Calculated properties

Cs2BaInBi2 (space group Pmc2_1)
functional: r2SCAN+rVV10
energy above the ground-state hull: 33 meV/atom
atomisation energy per atom: 2.61 eV per atom
density of states at the Fermi level: 0.17 per eV per atom
γ_bare: 2.34 mJ/(mol K²)
volumetric mass density: 6.18 g/cm3
SOC-corrected formation energy: -0.684 eV per atom

MoFeRuZn (space group F-43m)
functional: r²SCAN
energy above the ground-state hull: 127 meV/atom
atomisation energy per atom: 4.47 eV per atom
density of states at the Fermi level: 0.72 per eV per atom
γ_bare: 6.76 mJ/(mol K²)
volumetric mass density: 9.69 g/cm3

Sr2Pd3In (space group P6_3/mmc)
functional: r²SCAN
energy above the ground-state hull: 45 meV/atom
atomisation energy per atom: 3.70 eV per atom
density of states at the Fermi level: 0.49 per eV per atom
γ_bare: 6.90 mJ/(mol K²)
volumetric mass density: 7.70 g/cm3

Ti8Pd3Ag (space group P4/mmm)
functional: r²SCAN
energy above the ground-state hull: 7 meV/atom
atomisation energy per atom: 4.73 eV per atom
density of states at the Fermi level: 0.61 per eV per atom
γ_bare: 17.2 mJ/(mol K²)
volumetric mass density: 6.89 g/cm3

Ta2CoAl3 (space group R-3m)
functional: r²SCAN
energy above the ground-state hull: 0.0 meV/atom
atomisation energy per atom: 5.67 eV per atom
density of states at the Fermi level: 0.34 per eV per atom
γ_bare: 4.74 mJ/(mol K²)
volumetric mass density: 9.49 g/cm3
SOC-corrected formation energy: -0.434 eV per atom

Au2InTe (space group P4/mmm)
functional: r²SCAN
energy above the ground-state hull: 129 meV/atom
atomisation energy per atom: 2.99 eV per atom
density of states at the Fermi level: 0.37 per eV per atom
γ_bare: 3.48 mJ/(mol K²)
volumetric mass density: 11.2 g/cm3
SOC-corrected formation energy: -0.098 eV per atom

SnSbP2 (space group R-3m)
functional: r²SCAN
energy above the ground-state hull: 123 meV/atom
atomisation energy per atom: 3.05 eV per atom
density of states at the Fermi level: 0.47 per eV per atom
γ_bare: 4.40 mJ/(mol K²)
volumetric mass density: 5.77 g/cm3
SOC-corrected formation energy: 0.101 eV per atom

SrLa2InO (space group P4/mmm)
functional: r2SCAN+rVV10
energy above the ground-state hull: 20 meV/atom
atomisation energy per atom: 4.74 eV per atom
density of states at the Fermi level: 0.42 per eV per atom
γ_bare: 5.00 mJ/(mol K²)
volumetric mass density: 6.25 g/cm3

Ba2MgPd3Sn4 (space group P-4m2)
functional: r²SCAN
energy above the ground-state hull: 60 meV/atom
atomisation energy per atom: 3.80 eV per atom
density of states at the Fermi level: 0.50 per eV per atom
γ_bare: 11.8 mJ/(mol K²)
volumetric mass density: 7.15 g/cm3
SOC-corrected formation energy: -0.680 eV per atom

Y4RuGa12 (space group Im-3m)
functional: r²SCAN
energy above the ground-state hull: 30 meV/atom
atomisation energy per atom: 3.96 eV per atom
density of states at the Fermi level: 0.43 per eV per atom
γ_bare: 17.3 mJ/(mol K²)
volumetric mass density: 6.83 g/cm3

PdPtCu6 (space group P4/mmm)
functional: r²SCAN
energy above the ground-state hull: 3 meV/atom
atomisation energy per atom: 4.27 eV per atom
density of states at the Fermi level: 0.38 per eV per atom
γ_bare: 7.20 mJ/(mol K²)
volumetric mass density: 11.39 g/cm3
SOC-corrected formation energy: -0.121 eV per atom

BaPdZn3 (space group Pm-3m)
functional: r²SCAN
energy above the ground-state hull: 74 meV/atom
atomisation energy per atom: 2.46 eV per atom
density of states at the Fermi level: 0.37 per eV per atom
γ_bare: 4.30 mJ/(mol K²)
volumetric mass density: 6.24 g/cm3

Cr2Zn9Ga3 (space group P-3m1)
functional: r²SCAN
energy above the ground-state hull: 54 meV/atom
atomisation energy per atom: 2.06 eV per atom
density of states at the Fermi level: 0.44 per eV per atom
γ_bare: 14.7 mJ/(mol K²)
volumetric mass density: 6.96 g/cm3

Y2MnAlC (space group P4/mmm)
functional: r²SCAN
energy above the ground-state hull: 13 meV/atom
atomisation energy per atom: 4.97 eV per atom
density of states at the Fermi level: 0.39 per eV per atom
γ_bare: 4.55 mJ/(mol K²)
volumetric mass density: 4.65 g/cm3

Fe4Pt5Zn (space group P4/mmm)
functional: r²SCAN
energy above the ground-state hull: 4 meV/atom
atomisation energy per atom: 5.25 eV per atom
density of states at the Fermi level: 0.54 per eV per atom
γ_bare: 12.8 mJ/(mol K²)
volumetric mass density: 15.05 g/cm3
SOC-corrected formation energy: -0.377 eV per atom

HoAl2 (space group Fd-3m)
functional: r²SCAN
energy above the ground-state hull: 0.0 meV/atom
density of states at the Fermi level: 0.66 per eV per atom
γ_bare: 4.65 mJ/(mol K²)
volumetric mass density: 6.12 g/cm3
observed: density = 6.095 g/cm³ (X-ray density)

Sc3RhPt3 (space group R-3)
functional: r²SCAN
energy above the ground-state hull: 16 meV/atom
atomisation energy per atom: 6.13 eV per atom
density of states at the Fermi level: 0.47 per eV per atom
γ_bare: 7.77 mJ/(mol K²)
volumetric mass density: 11.39 g/cm3
SOC-corrected formation energy: -1.160 eV per atom

Hf (space group Cmcm)
functional: r²SCAN
energy above the ground-state hull: 47 meV/atom
atomisation energy per atom: 6.31 eV per atom
density of states at the Fermi level: 0.94 per eV per atom
γ_bare: 2.22 mJ/(mol K²)
volumetric mass density: 13.36 g/cm3
SOC-corrected formation energy: 0.049 eV per atom
observed: Hf (P63/mmc): cohesive energy = 6.44 eV per atom (0 K); Hf (hex, P63/mmc): Sommerfeld coefficient = 2.16 mJ/(mol K²); Hf (hexagonal, P63/mmc): density = 13.31 g/cm³ (298 K)

V2Fe21B6 (space group Fm-3m)
functional: r²SCAN
energy above the ground-state hull: 48 meV/atom
atomisation energy per atom: 5.16 eV per atom
density of states at the Fermi level: 0.59 per eV per atom
γ_bare: 40.0 mJ/(mol K²)
volumetric mass density: 7.36 g/cm3

Mg2RuGa3 (space group Cmcm)
functional: r²SCAN
energy above the ground-state hull: 0.0 meV/atom
atomisation energy per atom: 3.37 eV per atom
density of states at the Fermi level: 0.47 per eV per atom
γ_bare: 6.66 mJ/(mol K²)
volumetric mass density: 6.08 g/cm3

Ca3IrN3 (space group P6_3/m)
functional: r²SCAN
energy above the ground-state hull: 48 meV/atom
atomisation energy per atom: 4.75 eV per atom
density of states at the Fermi level: 0.48 per eV per atom
γ_bare: 7.84 mJ/(mol K²)
volumetric mass density: 5.15 g/cm3
SOC-corrected formation energy: -0.788 eV per atom

HfTaCAs (space group P-6m2)
functional: r²SCAN
energy above the ground-state hull: 13 meV/atom
atomisation energy per atom: 7.11 eV per atom
density of states at the Fermi level: 0.15 per eV per atom
γ_bare: 1.44 mJ/(mol K²)
volumetric mass density: 12.47 g/cm3
SOC-corrected formation energy: -0.911 eV per atom

Sr2Pt2Sn (space group Immm)
functional: r²SCAN
energy above the ground-state hull: 31 meV/atom
atomisation energy per atom: 4.57 eV per atom
density of states at the Fermi level: 0.53 per eV per atom
γ_bare: 6.25 mJ/(mol K²)
volumetric mass density: 9.05 g/cm3
SOC-corrected formation energy: -0.891 eV per atom

V3Ru4Cu (space group R-3m)
functional: r²SCAN
energy above the ground-state hull: 0.0 meV/atom
atomisation energy per atom: 5.68 eV per atom
density of states at the Fermi level: 0.29 per eV per atom
γ_bare: 5.36 mJ/(mol K²)
volumetric mass density: 9.81 g/cm3